| compound | space group | system | method | remark | result |
|---|---|---|---|---|---|
| C9H9NO2 | P-1 | - | r2SCAN+rVV10 | - | energy above hull 154 meV/atom; cohesive energy 5.06 eV/atom; density 1.48 g/cm³ |
| Rb₂Cd₃ScF₁₂ | No. 166 | - | r²SCAN | - | nearest neighbours (Sc–F) 2.01 Å; nearest neighbours (Cd–F) 2.15 Å; nearest neighbours (Rb–F) 3.04 Å |
| Ca2ZnMoN4 | Pmn21 | - | r2SCAN shifted to the HSE06 gap | - | refractive index at long wavelengths 2.41; electronic permittivity 5.79; refractive index at 589 nm 2.54; birefringence at long wavelengths 0.108; birefringence at 589 nm 0.154; Abbe number 13 |
| YMg₅Rh | No. 63 | - | r²SCAN | - | absorption of a small sphere in water (400 to 700 nm) 17 μm²/μm³; absorption of a small sphere in water (700 to 1350 nm) 3.6 μm²/μm³ |
| Ta₄MoFe | No. 123 | - | r²SCAN | - | field gradient Vzz (Mo) 2.18 ×10²¹ V/m²; field gradient's asymmetry (Mo) 0.00; quadrupole coupling size (Mo) 1.16 MHz; highest NQR line (Mo) 0.348 MHz; field gradient Vzz (Fe) -2.75 ×10²¹ V/m²; field gradient's asymmetry (Fe) 0.00 |
| NbIr₆Zn₅ | No. 65 | - | r²SCAN | - | mean Bader charge (Nb) 1.67 e; mean Bader charge (Ir) -0.77 e; mean Bader charge (Zn) 0.59 e |
| Sc₅Rh₃ | No. 65 | - | r²SCAN | - | wavelength (dip in reflectance) 500 nm; reflectance (dip in reflectance) 43 % |
| monoclinic yttria | - | - | HSE | - | shortest distance from Y to its first shell of neighbours 2.184 Å; longest distance from Y to its first shell of neighbours 2.709 Å |
| Mo₅Si₃Te₃Se₇S₆ | No. 6 | - | HSE | - | calculated least direct gap 1.77 eV; calculated band gap with spin-orbit coupling 1.60 eV |
| Sr₂Cu₃AuGe₄ | No. 115 | - | r²SCAN | - | elastic constant (C11) 126 GPa; elastic constant (C12) 42.2 GPa; elastic constant (C13) 64.6 GPa; elastic constant (C33) 130 GPa; elastic constant (C44) 40.4 GPa; elastic constant (C66) 31.0 GPa |
| BiSbOS2 | P4/nmm | - | r2SCAN+rVV10 shifted to the HSE06 gap | - | refractive index at long wavelengths 4.98; electronic permittivity 24.8; birefringence at long wavelengths 2.726; birefringence at 589 nm 0.888; onset of direct absorption at 1 per μm 0.49 eV; calculated onset above band gap 0.00 eV |
| cubic PdCu₃(111) contact to trigonal ZrSe₂(0001) | - | - | r2SCAN+rVV10 with HSE06 band edges | this method failed a lab check: a barrier's change between two metals on one substrate | electron barrier 0.15 eV; hole barrier 0.69 eV |
| SrGa₂Te₄ | No. 97 | p-type carriers | HSE06 with spin–orbit coupling | - | highest power factor over relaxation time (300 K) 5.6 ×10¹⁰ W/(m K² s); highest power factor over relaxation time (600 K) 17 ×10¹⁰ W/(m K² s); highest power factor over relaxation time (900 K) 30 ×10¹⁰ W/(m K² s) |
| K₂SeI₄ | No. 139 | +3.38% shear deformation between [001] and [110] | HSE | - | calculated smallest direct gap 2.294 eV |
| Co₅Ge₃(101̄1) slab | No. 193 | 9.3 Å thick film | HSE | - | density of states within about 0.2 eV of the Fermi level 0.111 states/eV per atom; spin polarisation near the Fermi level 88.81 %; largest spin moment on one atom 1.956 μB |
| TiNb2S4 | C2/m | - | r²SCAN | - | plasma frequency 2.04 eV; rms Fermi velocity 3.08 ×10⁵ m/s; resistivity times mean free path 39.8 ×10⁻¹⁶ Ω m²; lowest plasma frequency 1.07 eV; highest plasma frequency 2.77 eV; resistivity times mean free path along best axis 24.4 ×10⁻¹⁶ Ω m² |
| Na₂PdCl₄ (sodium tetrachloropalladate(II)) | No. 130 | (001)-oriented surface, outermost layer PdCl₄, subsurface 4 Na, from the bulk band edges | HSE | - | surface electron affinity 5.0 eV |
| PaTeI₂ | No. 8 | - | HSE | - | calculated least direct gap 0.53 eV |
| Sr₂GeSb₂ | No. 14 | - | r2SCAN+rVV10 | - | elastic constant (C46) -3.1 GPa |
| Li2Cr(CO3)(PO4) | P21 | - | HSE | - | sizes of the largest moments within atomic spheres (Cr) 2.46 μB |
| CrCoGaC | P-3m1 | - | r²SCAN | - | largest spin moment within a sphere 1.23 μB |
| CoNi | P-3m1 | double counting: fixed, bands: r2scan, kelvin: 600 | r2SCAN+DMFT at 600 K with a fixed double counting | - | magnetic ions' share of the states at the poorer edge of the gap by DMFT, taken as 0 if there is no gap or a wide band sets it 0.00 % |
| Na₃In₃RhO₈ | No. 166 | - | HSE | - | calculated band gap 1.7 eV |
| TlAgMnBr₄ | No. 11 | - | r2SCAN+U+rVV10 | - | distance to the next valence band of its spin 0.15 eV |
| Ba₂Bi₃ | No. 71 | - | r2SCAN+rVV10 | without LO-TO splitting | top optical phonon 110 cm⁻¹ |
| CaBi2Te4 | R-3m | - | HSE | - | electronic permittivity 13.5; refractive index 3.68; birefringence 0.663; reflectance below the gap 0.328; electronic polarisability 46.4 Å³ per formula unit |
| Cd₂BiSbO₆ | No. 148 | fixed Zn₂BiSbO₆ cell | r2SCAN+D3(BJ) | without LO-TO splitting | top optical phonon 750 cm⁻¹ |
| MoAlGe | No. 43 | - | r²SCAN | - | rise of the highest Raman-active line for 1% of linear compression 17.0 cm⁻¹ |
| Pt₈Ir₂Te₃Se₁₇ | No. 6 | - | r²SCAN | - | volume 24 Å³ per atom |
| Cd4SSe3 | R3m | +1% biaxial strain in the (0001) plane | r²SCAN | - | lowest optical phonon at the zone centre (negative if imaginary) 28.45 cm⁻¹ |
| Ba₅Sb₂O₉(O₂) | No. 15 | - | r2SCAN shifted to the HSE06 gap | - | refractive index at 589 nm (along b) 1.90; refractive index at 589 nm (at 24° from a) 1.91; refractive index at 589 nm (at 26° from c) 1.94 |
| 211 MAX phase Ti₂AlC | - | - | HSE06+D3 | - | net moment 0.0 μB per atom |